{"formula": "Na2PuZr2Se6", "sg": "C2/m, monoclinic", "xc": "HSE06 hybrid DFT", "computed band gap [eV]": 0.00}
{"formula": "Bi2Ge3O9", "sg": "P63/m, hexagonal", "xc": "r2SCAN+rVV10", "computed band gap [eV]": 3.64}
{"formula": "NbCrN", "sg": "P4/nmm, tetragonal", "case": "+2% uniaxial strain along [001]", "xc": "DFT-LDA", "computed band gap [eV]": 0.00}
{"formula": "LaZn3Si", "sg": "I4mm, tetragonal", "case": "on the lattice of LaZn3Al", "xc": "HISS+SOC", "computed band gap [eV]": 0.00}
{"formula": "Pd8AgZn2 (100)", "sg": "C2/m, monoclinic", "case": "19.6 Å film", "xc": "HSE06 hybrid DFT", "computed band gap [eV]": 0.00}
{"formula": "Ba2IrAuC", "sg": "P4/mmm, tetragonal", "xc": "HSE06 hybrid DFT", "computed band gap [eV]": 0.00}
{"formula": "Cs4ScPu3S8", "sg": "R-3m, rhombohedral", "xc": "HSE06 hybrid DFT", "computed band gap [eV]": 2.01}
{"formula": "Tl2PdF5", "sg": "P4/mmm, tetragonal", "xc": "HSE06 hybrid DFT", "computed band gap [eV]": 2.72}
{"formula": "Pb2ThF8", "sg": "C2/m, monoclinic", "xc": "HSE06 hybrid DFT", "computed band gap [eV]": 6.52}
{"formula": "SnGeAs2", "sg": "R3m, rhombohedral", "xc": "r2SCAN+rVV10", "computed band gap [eV]": 0.00}
{"formula": "Al2BP2As", "sg": "I-4m2, tetragonal", "case": "+2% uniaxial strain along [100], other dimensions held", "xc": "HSE06 hybrid DFT", "computed band gap [eV]": 1.40}
{"formula": "MgCdSe2", "sg": "I-42d, tetragonal", "xc": "HSE06 hybrid DFT", "computed band gap [eV]": 2.51}